crystal & symmetry & method & remark & result \\
\hline
Ge1 Po1 Y1 & P3̄m1, #164 & r2SCAN & - & net magnetisation per formula unit 0.00 μB \\
Al1 Fe1 Ni1 Ti1 & F4̄3m, #216 & LAK & other calculations of this phase find no net moment & net moment 1.00 μB/formula unit \\
Al1 Ge1 Sm1 & I4₁md, #109 & LDA & other calculations of this phase find no net moment & magnetic moment 5.77 μB/formula unit \\
L12 Ni₃Pt & - & PBE & - & magnetic moment 2.55 μB per formula unit \\